First-principles data

| Compound | Symmetry | Method | Interband ε2 averaged over 800–2500 nm |
|---|---|---|---|
| BiPdSr | Pnma | r²SCAN+rVV10 | 17 |